Simulation summary

crystal  symmetry  functional  result
LaCo2Si2  P4/nmm, #129  r2SCAN  cell volume 157.9 Å³; number of atoms in the cell 10; volume per atom 15.79 Å³
La2Rh3Ni  R-3m, #166  r2SCAN  cell volume (hexagonal axes, Z = 3) 324.4 Å³
Ca2Mg4SbBi3  Cm, #8  LDA  cell volume (Z = 2) 566.4 Å³
TiMo2CN2  P3m1, #156  AM05  cell volume 59.14 Å³; number of formula units Z 1; volume per atom 9.857 Å³